r²SCAN predicts that Co2Sr2P2N [C2/m] has a plasma frequency ωp of 1.91 eV, an rms band velocity at the Fermi level of 3.36 ×10⁵ m/s, an electrical resistivity times electron MFP of 47.0 ×10⁻¹⁶ Ω m², a min. plasma freq. of 0.89 eV, a largest principal plasma frequency of 2.77 eV and a ρ0λ along the best axis of 22.1 ×10⁻¹⁶ Ω m².